Simulation summary

formula	symmetry	functional	remark	result
R-Nb$_2$O$_5$	-	r²SCAN	-	unit cell volume (Z = 2) 196.1 Å³
Ca$_2$CuIn$_3$	Pmm2, orthorhombic	r²SCAN	-	unit cell volume (6 atoms) 148.7 Å³
CuPtO$_2$	Pmmm, orthorhombic	r²SCAN	-	unit cell volume (Z = 1) 47.64 Å³
Zr$_5$BSn$_3$	P6$_3$/mcm, hexagonal	SevenNet-0 (machine-learned potential)	-	unit cell volume (Z = 2) 373.4 Å³
C$_6$Cl$_2$N$_2$S$_4$	P2$_1$/c, monoclinic	r²SCAN+D4	-	unit cell volume (28 atoms) 469.2 Å³
Ca$_2$SnS$_3$	Immm, orthorhombic	DFT-LDA	-	unit cell volume (12 atoms) 268.2 Å³
ReMoS$_2$Te$_2$	P3m1, trigonal	PBE+D3(BJ)	-	unit cell volume 119.3 Å³; number of formula units Z 1; volume per atom 19.89 Å³
Sr$_3$EuZr$_4$O$_{12}$	Pm, monoclinic	r²SCAN	-	unit cell volume (20 atoms) 276.8 Å³; volume per atom 13.84 Å³
Li$_5$AlO$_4$	Pmmn, orthorhombic	PET-MAD-S 1.6+D3(BJ) (machine-learned potential)	-	unit cell volume (20 atoms) 179.9 Å³
Tl$_3$Cu$_5$O$_4$	C2, monoclinic	r²SCAN	-	unit cell volume 434.2 Å³; number of atoms in the cell 24
Y$_2$CuGe$_3$	Fmmm, orthorhombic	r²SCAN	-	unit cell volume 952.3 Å³; number of formula units Z 8; volume per atom 19.84 Å³
Li2CaOS	P4/mmm	SevenNet-l3i5 (machine-learned potential)	-	unit cell volume 73.78 Å³; number of formula units Z 1
W$_2$CoIr$_9$	P4/mmm, tetragonal	r²SCAN	-	unit cell volume (Z = 1) 170.9 Å³
Zn$_6$SSe$_2$Te$_3$	Pm, monoclinic	r²SCAN	-	unit cell volume 299.4 Å³; number of atoms in the cell 12; volume per atom 24.95 Å³
As$_9$Se$_4$S$_2$	P$\bar{1}$, triclinic	r²SCAN+D3(BJ)	doubtful: the cells may differ in a second way, such as a distortion that only some of them made, so their differences needn't come from the stated change	unit cell volume (15 atoms) 325.8 Å³; volume per atom 21.72 Å³
NaBSe$_3$	Cc, monoclinic	r²SCAN+rVV10	-	unit cell volume 470.2 Å³; number of formula units Z 4
AcAs$_5$	P2$_1$/m, monoclinic	r²SCAN	-	unit cell volume (12 atoms) 308.9 Å³
AlGa$_3$Ge$_4$O$_{14}$	P1, triclinic	GGA-PBEsol	-	unit cell volume 262.9 Å³; number of formula units Z 1
Mn$_{10}$CuGe$_5$	I422, tetragonal	r²SCAN	-	unit cell volume (Z = 2) 460.2 Å³; volume per atom 14.38 Å³
FeCo$_2$SiGe	Pmma, orthorhombic	MACE-MPA-0 (machine-learned potential)	-	unit cell volume (10 atoms) 123.3 Å³
In$_2$AlGa$_3$Sb$_2$As$_4$	C2, monoclinic	PET-OMAD-S+D3(BJ) (machine-learned potential)	-	unit cell volume (24 atoms) 613.9 Å³; volume per atom 25.58 Å³
HfS3	P21/m	r²SCAN+D3(BJ)	-	unit cell volume 161.9 Å³; number of atoms in the cell 8
Na$_3$SbTe$_4$	Cmmm, orthorhombic	PET-MAD-S 1.6 (machine-learned potential)	doubtful: it relaxed to a cell whose proportions differ from the given one's by over 8%	unit cell volume 472.8 Å³; number of atoms in the cell 16; volume per atom 29.55 Å³
RbLiGeF$_6$	P312, trigonal	HSE	-	unit cell volume 141.9 Å³; number of atoms in the cell 9; volume per atom 15.76 Å³
Ca$_2$IrInO$_6$	C2/m, monoclinic	GGA-PBEsol	-	unit cell volume 247.2 Å³; number of atoms in the cell 20
MnFe$_2$	C2/m, monoclinic	MEAM (force field)	-	unit cell volume (Z = 2) 72.04 Å³
Cu2CdPbS3Te	Cm	HISS	-	unit cell volume (16 atoms) 381.6 Å³
YPd	Pm-3m	MEAM (force field)	-	unit cell volume (2 atoms) 41.85 Å³
Sr$_2$MgGa$_2$	P4/mbm, tetragonal	r²SCAN	-	unit cell volume 294.4 Å³; number of formula units Z 2
CaMgCu2Sb2	P-3m1	optPBE-vdW	-	unit cell volume (6 atoms) 130.2 Å³; volume per atom 21.70 Å³
InOF	Pmn2$_1$, orthorhombic	HSE	-	unit cell volume (Z = 2) 82.32 Å³
Li2RbBr3	Immm	r²SCAN+rVV10	-	unit cell volume (12 atoms) 322.6 Å³